Calculated properties

| formula | symmetry | system | method | static frequency of the lowest optical mode at Γ at 300 K by SCPH in a learned potential [cm⁻¹] |
|---|---|---|---|---|
| Al2AsP | #122 | temperature: 300 | PET-OMAD, anharmonic (SCPH), static frequency at 300 K, on a structure that the potential relaxed and DFT didn't | 100 |